compound	symmetry	case	method	remark	ω_max(Γ) [cm-1]
Ba3Al2N4	C2/c, #15	-	DFT (r2SCAN)	without LO-TO splitting	705
perovskite TlCrO3	-	-	r2SCAN+U	without LO-TO splitting	645
Zn4S2SeTe	I-42m, #121	-	PET-MAD-S 1.6 (machine-learned potential)	without LO-TO splitting	289
PtV2SnS8	P2/m	-	rVV10	without LO-TO splitting	331
alunite (KAl3(SO4)2(OH)6)	-	-	DFT (r2SCAN)	without LO-TO splitting	3662
NiCr2O4	I41/amd	-	r2SCAN+U	without LO-TO splitting	682
Ca2Zn2SiGe	P-6m2, #187	-	DFT (PBEsol)	without LO-TO splitting	314
BaFeRhP2	I-4m2	+1% uniaxial strain along [001]	DFT (PBEsol)	without LO-TO splitting	404
h-ScRuSi	-	-	DFT (r2SCAN)	without LO-TO splitting	438
NiAs-type aluminum phosphide	P63/mmc, #194	external pressure of 4 GPa	HSE12s	without LO-TO splitting	483
zinc iodide	P-3m1, #164	with the lattice vectors of ZnAt2	rVV10	without LO-TO splitting	138
SnZrO3	Amm2, #38	-	DFT (PBEsol)	without LO-TO splitting	576
Hf2TiNi4Sb4	I-42m	-	DFT (r2SCAN)	without LO-TO splitting	257
AgCuSb	F-43m, #216	-3% isotropic strain within the (001) plane	PET-OMAD-S (machine-learned potential)	without LO-TO splitting	198
Hf2TiSe3S3	P1, #1	external pressure of 1.5 GPa	PET-OMAD-S+D3(BJ) (machine-learned potential)	without LO-TO splitting	335
Sc2RuPt	P4/mmm	+2% biaxial strain in the (100) plane	SOGGA	without LO-TO splitting	322